Computed values

Formula  Space group  Functional  Total spin moment [μB/formula unit]
Bi1 Hf1 Rh1  #186  r2SCAN+rVV10  0.00